{"formula": "BaLaAu2Zn2", "sg": "P-3m1", "case": "Ga substituting for Zn, 1 in 8", "xc": "GGA-PBEsol", "N(E) within ~0.4 eV of E_F [states/eV per atom]": 0.704}
{"formula": "WCr", "sg": "Pm-3m", "xc": "r2SCAN + spin-orbit coupling", "orbital moment of W for a-axis magnetisation [μ_B]": -0.008}
{"formula": "arsenic oxide trifluoride (AsOF3)", "sg": "P1", "xc": "r2SCAN and r2SCAN+rVV10", "maximum Pockels coefficient r_max [pm/V]": 3.04, "maximum electro-optic figure of merit n³r [pm/V]": 12.3, "largest n³r divided by the dielectric constant along the field [pm/V]": 2.15}
{"formula": "V8MoRu2", "sg": "C2/m", "xc": "r²SCAN", "principal component of the electric field gradient at the molybdenum site [×10²¹ V/m²]": 4.18, "Mo quadrupolar asymmetry parameter η_Q": 0.13, "Mo quadrupolar coupling constant C_Q (absolute value) [MHz]": 2.23, "highest-frequency Mo NQR line [MHz]": 0.666, "principal component of the electric field gradient at the ruthenium site [×10²¹ V/m²]": -2.37, "Ru quadrupolar asymmetry parameter η_Q": 0.01}
{"formula": "Ti4IrBi2", "sg": "I4/mcm", "xc": "r²SCAN", "principal component of the electric field gradient at the titanium site [×10²¹ V/m²]": 3.20, "Ti quadrupolar asymmetry parameter η_Q": 0.35, "Ti quadrupolar coupling constant C_Q (absolute value) [MHz]": 19.1, "highest-frequency Ti NQR line [MHz]": 4.05, "principal component of the electric field gradient at the bismuth site [×10²¹ V/m²]": 23.0}
{"formula": "ZrNbGe2Sb2", "sg": "P4mm", "xc": "GGA-PBEsol", "electron-phonon resistivity at 300 K [μΩ·cm]": 26.1}
{"formula": "Th2O(PO4)2", "sg": "Cmce", "case": "(201) surface, ending in O (out of ThO) over half a plane of O, OP, Th (out of ThO) and O, from the bulk band edges", "xc": "r²SCAN", "CBM depth below vacuum [eV]": 1.93}
{"formula": "BaCa3Au4", "sg": "P4/mmm", "xc": "r²SCAN", "intensity reflection coefficient at 450 nm [%]": 35, "intensity reflection coefficient at 550 nm [%]": 32, "intensity reflection coefficient at 633 nm [%]": 52, "intensity reflection coefficient at 650 nm [%]": 55}